First-principles data

| formula | space group | functional | remark | result |
|---|---|---|---|---|
| Ba4BiAsO | I4mm, No. 107 | HSE06 + spin-orbit coupling | - | electrical conductivity per relaxation time σ/τ of the undoped material at 600 K 0.0031 ×10¹⁸ per Ω m s; electrical conductivity per relaxation time σ/τ of the undoped material at 900 K 0.052 ×10¹⁸ per Ω m s |
| AgInSeS | Cc, No. 9 | r2SCAN + spin-orbit coupling | The undoped crystal's own electrons and holes change the coefficient by 10 μV/K or more up to 10¹⁹ per cm³ at 900 K, and the second set's often at heavier doping and lower temperature too. Those values, of which some even have their sign reversed, hang on the gap, and on giving electrons and holes the same relaxation time. r2SCAN usually makes a gap too narrow. HSE06 gives these bands a gap of 1.22 eV | electrical conductivity per relaxation time σ/τ of the undoped material at 600 K 0.0071 ×10¹⁸ per Ω m s; electrical conductivity per relaxation time σ/τ of the undoped material at 900 K 0.12 ×10¹⁸ per Ω m s |
| BaAlSiH | P3m1, No. 156 | HSE06 + spin-orbit coupling | - | conductivity-to-relaxation-time ratio (undoped, a direction, 600 K) 0.00017 ×10¹⁸ per Ω m s; conductivity-to-relaxation-time ratio (undoped, a direction, 900 K) 0.015 ×10¹⁸ per Ω m s; intrinsic c-axis conductivity normalised by the relaxation time τ at 600 K 5.6e-05 ×10¹⁸ per Ω m s; intrinsic c-axis conductivity normalised by the relaxation time τ at 900 K 0.0053 ×10¹⁸ per Ω m s |
| strontium iridium boride SrIr2B2 | Fddd, No. 70 | HSE06 + spin-orbit coupling | - | electrical conductivity per relaxation time σ/τ of the undoped material at 300 K 91 ×10¹⁸ per Ω m s; electrical conductivity per relaxation time σ/τ of the undoped material at 600 K 93 ×10¹⁸ per Ω m s; electrical conductivity per relaxation time σ/τ of the undoped material at 900 K 98 ×10¹⁸ per Ω m s |
| calcium copper arsenide CaCu4As2 | R-3m, No. 166 | r2SCAN + spin-orbit coupling | The undoped crystal's own electrons and holes change the coefficient by 10 μV/K or more up to 10²¹ per cm³ at 300 K, up to 10²¹ at 600 K and up to 10²¹ at 900 K, and the second set's often at heavier doping and lower temperature too. Those values, of which some even have their sign reversed, hang on the overlap, and on giving electrons and holes the same relaxation time. r2SCAN can close a real gap. HSE06 gives these bands no gap | conductivity-to-relaxation-time ratio (undoped, a direction, 300 K) 220 ×10¹⁸ per Ω m s; conductivity-to-relaxation-time ratio (undoped, a direction, 600 K) 220 ×10¹⁸ per Ω m s; conductivity-to-relaxation-time ratio (undoped, a direction, 900 K) 220 ×10¹⁸ per Ω m s; intrinsic c-axis conductivity normalised by the relaxation time τ at 300 K 180 ×10¹⁸ per Ω m s; intrinsic c-axis conductivity normalised by the relaxation time τ at 600 K 180 ×10¹⁸ per Ω m s; intrinsic c-axis conductivity normalised by the relaxation time τ at 900 K 180 ×10¹⁸ per Ω m s |
| magnesium tin silicide Mg6Sn2Si | Immm, No. 71 | r2SCAN + spin-orbit coupling | The undoped crystal's own electrons and holes change the coefficient by 10 μV/K or more up to 10¹⁸ per cm³ at 300 K, up to 10¹⁹ at 600 K and up to 10²⁰ at 900 K, and the second set's often at heavier doping and lower temperature too. Those values, of which some even have their sign reversed, hang on the gap, and on giving electrons and holes the same relaxation time. r2SCAN usually makes a gap too narrow. HSE06 gives these bands a gap of 0.26 eV | intrinsic c-axis conductivity normalised by the relaxation time τ at 300 K 0.017 ×10¹⁸ per Ω m s; intrinsic c-axis conductivity normalised by the relaxation time τ at 600 K 0.69 ×10¹⁸ per Ω m s; intrinsic c-axis conductivity normalised by the relaxation time τ at 900 K 3.3 ×10¹⁸ per Ω m s |
| Sb2SeS2 | R-3m, No. 166 | HSE06 + spin-orbit coupling | - | electrical conductivity per relaxation time σ/τ of the undoped material at 600 K 0.0047 ×10¹⁸ per Ω m s; electrical conductivity per relaxation time σ/τ of the undoped material at 900 K 0.11 ×10¹⁸ per Ω m s |
| silver gold chloride AgAuCl4 | C2/c, No. 15 | r2SCAN + spin-orbit coupling | The undoped crystal's own electrons and holes change the coefficient by 10 μV/K or more up to 10¹⁸ per cm³ at 600 K and up to 10¹⁹ at 900 K, and the second set's often at heavier doping and lower temperature too. Those values, of which some even have their sign reversed, hang on the gap, and on giving electrons and holes the same relaxation time. r2SCAN usually makes a gap too narrow. HSE06 gives these bands a gap of 1.83 eV | intrinsic σ/τ along the most conductive axis at 600 K 0.0059 ×10¹⁸ per Ω m s; intrinsic σ/τ along the most conductive axis at 900 K 0.12 ×10¹⁸ per Ω m s; undoped conductivity-to-relaxation-time ratio in the second most conductive principal direction at 600 K 0.0045 ×10¹⁸ per Ω m s; undoped conductivity-to-relaxation-time ratio in the second most conductive principal direction at 900 K 0.090 ×10¹⁸ per Ω m s; undoped electrical conductivity normalised by relaxation time τ (third principal axis, 600 K) 0.0024 ×10¹⁸ per Ω m s; undoped electrical conductivity normalised by relaxation time τ (third principal axis, 900 K) 0.044 ×10¹⁸ per Ω m s |
| magnesium mercury telluride MgHgTe2 | Pmn2_1, No. 31 | r2SCAN + spin-orbit coupling | The undoped crystal's own electrons and holes change the coefficient by 10 μV/K or more up to 10¹⁸ per cm³ at 900 K, and the second set's often at heavier doping and lower temperature too. Those values hang on the gap, and on giving electrons and holes the same relaxation time. r2SCAN usually makes a gap too narrow. HSE06 gives these bands a gap of 1.14 eV | electrical conductivity per relaxation time σ/τ of the undoped material at 600 K 0.00099 ×10¹⁸ per Ω m s; electrical conductivity per relaxation time σ/τ of the undoped material at 900 K 0.027 ×10¹⁸ per Ω m s |
| calcium hafnium zirconium nitride Ca2HfZrN4 | P2/m, No. 10 | HSE06 + spin-orbit coupling | - | electrical conductivity per relaxation time σ/τ of the undoped material at 900 K 0.0016 ×10¹⁸ per Ω m s |
| barium gallium oxide Ba3Ga2O6 | I4/mmm, No. 139 | r2SCAN + spin-orbit coupling | - | electrical conductivity per relaxation time σ/τ of the undoped material at 900 K 0.0016 ×10¹⁸ per Ω m s |
| ytterbium indium selenide YbIn2Se4 | Cccm, No. 66 | r2SCAN + spin-orbit coupling | The undoped crystal's own electrons and holes change the coefficient by 10 μV/K or more up to 10²¹ per cm³ at 300 K, up to 10²¹ at 600 K and up to 10²¹ at 900 K, and the second set's often at heavier doping and lower temperature too. Those values, of which some even have their sign reversed, hang on the overlap, and on giving electrons and holes the same relaxation time. r2SCAN can close a real gap. HSE06 gives these bands a gap of 0.88 eV; The holes are so heavy that they may hop rather than move in bands, which the calculation assumes | electrical conductivity per relaxation time σ/τ of the undoped material at 300 K 18 ×10¹⁸ per Ω m s; electrical conductivity per relaxation time σ/τ of the undoped material at 600 K 34 ×10¹⁸ per Ω m s; electrical conductivity per relaxation time σ/τ of the undoped material at 900 K 43 ×10¹⁸ per Ω m s |
| CuTe2Br | P2_1/c, No. 14 | r2SCAN + spin-orbit coupling | The undoped crystal's own electrons and holes change the coefficient by 10 μV/K or more up to 10¹⁸ per cm³ at 600 K and up to 10²⁰ at 900 K, and the second set's often at heavier doping and lower temperature too. Those values, of which some even have their sign reversed, hang on the gap, and on giving electrons and holes the same relaxation time. r2SCAN usually makes a gap too narrow. HSE06 gives these bands a gap of 1.25 eV | electrical conductivity per relaxation time σ/τ of the undoped material at 600 K 0.011 ×10¹⁸ per Ω m s; electrical conductivity per relaxation time σ/τ of the undoped material at 900 K 0.18 ×10¹⁸ per Ω m s |
| Bi3SbSe6 | P21/m | HSE06 + spin-orbit coupling | - | intrinsic σ/τ along the most conductive axis at 600 K 0.0041 ×10¹⁸ per Ω m s; intrinsic σ/τ along the most conductive axis at 900 K 0.10 ×10¹⁸ per Ω m s; undoped conductivity-to-relaxation-time ratio in the second most conductive principal direction at 600 K 0.0020 ×10¹⁸ per Ω m s; undoped conductivity-to-relaxation-time ratio in the second most conductive principal direction at 900 K 0.044 ×10¹⁸ per Ω m s; undoped electrical conductivity normalised by relaxation time τ (third principal axis, 600 K) 0.00070 ×10¹⁸ per Ω m s; undoped electrical conductivity normalised by relaxation time τ (third principal axis, 900 K) 0.016 ×10¹⁸ per Ω m s |
| GaAl3As4 | P-43m | HSE06 + spin-orbit coupling | - | electrical conductivity per relaxation time σ/τ of the undoped material at 900 K 7.5e-05 ×10¹⁸ per Ω m s |
| Ag2GeS3 | Imm2, No. 44 | r2SCAN + spin-orbit coupling | The undoped crystal's own electrons and holes change the coefficient by 10 μV/K or more up to 10¹⁹ per cm³ at 300 K, up to 10²⁰ at 600 K and up to 10²⁰ at 900 K, and the second set's often at heavier doping and lower temperature too. Those values, of which some even have their sign reversed, hang on the gap, and on giving electrons and holes the same relaxation time. r2SCAN usually makes a gap too narrow. HSE06 gives these bands a gap of 0.80 eV | electrical conductivity per relaxation time σ/τ of the undoped material at 300 K 0.094 ×10¹⁸ per Ω m s; electrical conductivity per relaxation time σ/τ of the undoped material at 600 K 0.91 ×10¹⁸ per Ω m s; electrical conductivity per relaxation time σ/τ of the undoped material at 900 K 2.5 ×10¹⁸ per Ω m s |
| Bi3AsSe3 | P2_1/m, No. 11 | HSE06 + spin-orbit coupling | - | undoped electrical conductivity normalised by relaxation time τ (third principal axis, 300 K) 0.069 ×10¹⁸ per Ω m s; undoped electrical conductivity normalised by relaxation time τ (third principal axis, 600 K) 0.70 ×10¹⁸ per Ω m s; undoped electrical conductivity normalised by relaxation time τ (third principal axis, 900 K) 2.7 ×10¹⁸ per Ω m s |
| strontium platinum arsenide SrPt4As6 | C2/c, No. 15 | r2SCAN + spin-orbit coupling | The undoped crystal's own electrons and holes change the coefficient by 10 μV/K or more up to 10¹⁹ per cm³ at 600 K and up to 10²⁰ at 900 K, and the second set's often at heavier doping and lower temperature too. Those values, of which some even have their sign reversed, hang on the gap, and on giving electrons and holes the same relaxation time. r2SCAN usually makes a gap too narrow. HSE06 gives these bands a gap of 0.49 eV | intrinsic σ/τ along the most conductive axis at 300 K 0.0059 ×10¹⁸ per Ω m s; intrinsic σ/τ along the most conductive axis at 600 K 0.40 ×10¹⁸ per Ω m s; intrinsic σ/τ along the most conductive axis at 900 K 2.1 ×10¹⁸ per Ω m s; undoped conductivity-to-relaxation-time ratio in the second most conductive principal direction at 300 K 0.0046 ×10¹⁸ per Ω m s; undoped conductivity-to-relaxation-time ratio in the second most conductive principal direction at 600 K 0.33 ×10¹⁸ per Ω m s; undoped conductivity-to-relaxation-time ratio in the second most conductive principal direction at 900 K 1.7 ×10¹⁸ per Ω m s |
| wurtzite CuH | - | HSE06 + spin-orbit coupling | - | electrical conductivity per relaxation time σ/τ of the undoped material at 900 K 0.0017 ×10¹⁸ per Ω m s |
| indium telluride In4Te3 | Pnnm, No. 58 | HSE06 + spin-orbit coupling | - | electrical conductivity per relaxation time σ/τ of the undoped material at 300 K 0.00022 ×10¹⁸ per Ω m s; electrical conductivity per relaxation time σ/τ of the undoped material at 600 K 0.038 ×10¹⁸ per Ω m s; electrical conductivity per relaxation time σ/τ of the undoped material at 900 K 0.30 ×10¹⁸ per Ω m s |
| calcium tin telluride CaSn4Te5 | I4/mmm, No. 139 | r2SCAN + spin-orbit coupling | The undoped crystal's own electrons and holes change the coefficient by 10 μV/K or more up to 10¹⁹ per cm³ at 600 K and up to 10¹⁹ at 900 K, and the second set's often at heavier doping and lower temperature too. Those values hang on the gap, and on giving electrons and holes the same relaxation time. r2SCAN usually makes a gap too narrow. HSE06 gives these bands a gap of 0.32 eV | electrical conductivity per relaxation time σ/τ of the undoped material at 300 K 0.054 ×10¹⁸ per Ω m s; electrical conductivity per relaxation time σ/τ of the undoped material at 600 K 0.92 ×10¹⁸ per Ω m s; electrical conductivity per relaxation time σ/τ of the undoped material at 900 K 3.4 ×10¹⁸ per Ω m s |
| tetragonal TmAgTe2 | - | r2SCAN + spin-orbit coupling | The undoped crystal's own electrons and holes change the coefficient by 10 μV/K or more up to 10¹⁸ per cm³ at 900 K, and the second set's often at heavier doping and lower temperature too. Those values hang on the gap, and on giving electrons and holes the same relaxation time. r2SCAN usually makes a gap too narrow. In the DFT code and without spin-orbit coupling, HSE06 gives these bands a gap of 1.40 eV | conductivity-to-relaxation-time ratio (undoped, a direction, 600 K) 0.00024 ×10¹⁸ per Ω m s; conductivity-to-relaxation-time ratio (undoped, a direction, 900 K) 0.012 ×10¹⁸ per Ω m s; intrinsic c-axis conductivity normalised by the relaxation time τ at 600 K 0.00039 ×10¹⁸ per Ω m s; intrinsic c-axis conductivity normalised by the relaxation time τ at 900 K 0.021 ×10¹⁸ per Ω m s |
| delafossite AgInO2 | - | r2SCAN + spin-orbit coupling | The undoped crystal's own electrons and holes change the coefficient by 10 μV/K or more up to 10¹⁸ per cm³ at 600 K and up to 10¹⁹ at 900 K, and the second set's often at heavier doping and lower temperature too. Those values, of which some even have their sign reversed, hang on the gap, and on giving electrons and holes the same relaxation time. r2SCAN usually makes a gap too narrow. HSE06 gives these bands a gap of 1.61 eV | conductivity-to-relaxation-time ratio (undoped, a direction, 600 K) 0.013 ×10¹⁸ per Ω m s; conductivity-to-relaxation-time ratio (undoped, a direction, 900 K) 0.21 ×10¹⁸ per Ω m s; intrinsic c-axis conductivity normalised by the relaxation time τ at 600 K 0.015 ×10¹⁸ per Ω m s; intrinsic c-axis conductivity normalised by the relaxation time τ at 900 K 0.25 ×10¹⁸ per Ω m s |
| SiB3 | Imma, No. 74 | r2SCAN + spin-orbit coupling | - | electrical conductivity per relaxation time σ/τ of the undoped material at 900 K 0.00069 ×10¹⁸ per Ω m s |
| magnesium zinc phosphide MgZn2P2 | P-3m1, No. 164 | r2SCAN + spin-orbit coupling | The undoped crystal's own electrons and holes change the coefficient by 10 μV/K or more up to 10¹⁸ per cm³ at 900 K, and the second set's often at heavier doping and lower temperature too. Those values hang on the gap, and on giving electrons and holes the same relaxation time. r2SCAN usually makes a gap too narrow. HSE06 gives these bands a gap of 1.22 eV | conductivity-to-relaxation-time ratio (undoped, a direction, 600 K) 0.0017 ×10¹⁸ per Ω m s; conductivity-to-relaxation-time ratio (undoped, a direction, 900 K) 0.067 ×10¹⁸ per Ω m s; intrinsic c-axis conductivity normalised by the relaxation time τ at 600 K 0.0015 ×10¹⁸ per Ω m s; intrinsic c-axis conductivity normalised by the relaxation time τ at 900 K 0.052 ×10¹⁸ per Ω m s |
| Tb2O2Te | I4/mmm, No. 139 | HSE06 hybrid DFT | - | conductivity-to-relaxation-time ratio (undoped, a direction, 900 K) 0.00063 ×10¹⁸ per Ω m s; intrinsic c-axis conductivity normalised by the relaxation time τ at 900 K 2.1e-05 ×10¹⁸ per Ω m s |
| 1T-HfS2 | P-3m1 | HSE06 + spin-orbit coupling | - | electrical conductivity per relaxation time σ/τ of the undoped material at 900 K 0.00023 ×10¹⁸ per Ω m s |
| Ca3Si2P4 | P2_1/c, No. 14 | HSE06 + spin-orbit coupling | - | electrical conductivity per relaxation time σ/τ of the undoped material at 900 K 0.00062 ×10¹⁸ per Ω m s |
| IrSbTe | P213 | HSE06 + spin-orbit coupling | - | electrical conductivity per relaxation time σ/τ of the undoped material at 600 K 6.6e-05 ×10¹⁸ per Ω m s; electrical conductivity per relaxation time σ/τ of the undoped material at 900 K 0.0065 ×10¹⁸ per Ω m s |
| Hg2CdTe2Se | Cmc2_1, No. 36 | HSE06 + spin-orbit coupling | - | electrical conductivity per relaxation time σ/τ of the undoped material at 300 K 0.0076 ×10¹⁸ per Ω m s; electrical conductivity per relaxation time σ/τ of the undoped material at 600 K 0.22 ×10¹⁸ per Ω m s; electrical conductivity per relaxation time σ/τ of the undoped material at 900 K 0.77 ×10¹⁸ per Ω m s |
| lithium barium germanide LiBaGe2 | Pnma, No. 62 | r2SCAN + spin-orbit coupling | The undoped crystal's own electrons and holes change the coefficient by 10 μV/K or more up to 10²¹ per cm³ at 300 K, up to 10²¹ at 600 K and up to 10²¹ at 900 K, and the second set's often at heavier doping and lower temperature too. Those values hang on the overlap, and on giving electrons and holes the same relaxation time. r2SCAN can close a real gap. HSE06 gives these bands no gap | conductivity-to-relaxation-time ratio (undoped, a direction, 300 K) 260 ×10¹⁸ per Ω m s; conductivity-to-relaxation-time ratio (undoped, a direction, 600 K) 260 ×10¹⁸ per Ω m s; conductivity-to-relaxation-time ratio (undoped, a direction, 900 K) 260 ×10¹⁸ per Ω m s; σb/τ (undoped, 300 K) 230 ×10¹⁸ per Ω m s; σb/τ (undoped, 600 K) 230 ×10¹⁸ per Ω m s; σb/τ (undoped, 900 K) 230 ×10¹⁸ per Ω m s |
| Bi2Ge3Se6 | R3m, No. 160 | r2SCAN + spin-orbit coupling | The undoped crystal's own electrons and holes change the coefficient by 10 μV/K or more up to 10²⁰ per cm³ at 300 K, up to 10²¹ at 600 K and up to 10²¹ at 900 K, and the second set's often at heavier doping and lower temperature too. Those values, of which some even have their sign reversed, hang on the overlap, and on giving electrons and holes the same relaxation time. r2SCAN can close a real gap. HSE06 gives these bands no gap | conductivity-to-relaxation-time ratio (undoped, a direction, 300 K) 42 ×10¹⁸ per Ω m s; conductivity-to-relaxation-time ratio (undoped, a direction, 600 K) 42 ×10¹⁸ per Ω m s; conductivity-to-relaxation-time ratio (undoped, a direction, 900 K) 42 ×10¹⁸ per Ω m s |